Computed values

compound; space group; method; result
In3Al2BiSb4; #160; HSE06+D3; cell volume V (hexagonal axes, 30 atoms) 952.2 Å³
YHTe; P-6m2; r2SCAN+rVV10; "volume of the conventional unit cell 58.11 Å³; number of formula units Z 1; volume per atom 19.37 Å³"
Lu2SnN; #166; GGA-PBEsol; unit-cell volume (hexagonal axes, Z = 3) 222.2 Å³
K2LiFeP2; #72; GGA-PBE; "unit cell volume 531.8 Å³; number of formula units Z 4; volume per atom 22.16 Å³"